Simulation summary

SrCl2 (Pnma) / PBEsol / conventional cell volume (12 atoms) 349.8 Å³
germane (GeH$_{4}$) (I$\bar{4}$3m, no. 217) / r2SCAN+D4 / unit cell volume 147.2 Å³ / number of formula units Z 2
intermetallic Ta$_{3}$Ti$_{3}$Ir$_{2}$ (R32, no. 155) / r2SCAN+rVV10 / unit cell volume (hexagonal axes, Z = 3) 385.4 Å³ / volume per atom 16.06 Å³
intermetallic Y$_{3}$Au$_{4}$ (R$\bar{3}$, no. 148) / r2SCAN / conventional cell volume (hexagonal axes, 42 atoms) 938.4 Å³
strontium titanium niobium oxide Sr$_{2}$TiNbO$_{6}$ (P4/mmm, no. 123) / PBE / cell volume V (10 atoms) 128.9 Å³
silver gold tungsten selenide AgAuWSe$_{4}$ (I222, no. 23) / r2SCAN+rVV10 / volume of the conventional unit cell 366.5 Å³ / number of atoms in the cell 14
SiGe2N4 (P21/m) / PBEsol / conventional cell volume (Z = 2) 166.0 Å³ / volume per atom 11.86 Å³
intermetallic LaGa$_{2}$ (P6/mmm, no. 191) / PET-OMat-S (machine-learned potential) / cell volume V (Z = 1) 72.44 Å³ / volume per atom 24.15 Å³
barium copper oxide BaCu$_{2}$O$_{2}$ (I4$_{1}$/amd, no. 141) / PBEsol / cell volume V (Z = 4) 320.8 Å³
FeCo5 (P2/m) / PBEsol / unit-cell volume (6 atoms) 63.09 Å³
lithium calcium arsenide LiCaAs (P6$_{3}$/mmc, no. 194) / revTPSS / unit cell volume (6 atoms) 124.1 Å³
hafnium iron silicide Hf$_{2}$Fe$_{3}$Si (P6$_{3}$/mmc, no. 194) / r2SCAN / cell volume (12 atoms) 169.9 Å³
Mg$_{4}$AsCl$_{5}$ (P$\bar{6}$2m, no. 189) / PBEsol / cell volume V (Z = 1) 249.1 Å³
cobalt beryllium silicide CoBeSi (Fdd2, no. 43) / r2SCAN / unit-cell volume 232.1 Å³ / number of formula units Z 8
magnesium silicide MgSi$_{5}$ (P$\bar{6}$m2, no. 187) / mBEEF / cell volume V 88.52 Å³ / number of atoms in the cell 6
intermetallic Sc$_{3}$Fe$_{2}$Co$_{6}$Ni (R$\bar{3}$m, no. 166) / r2SCAN / unit cell volume (hexagonal axes) 484.0 Å³ / number of formula units Z 3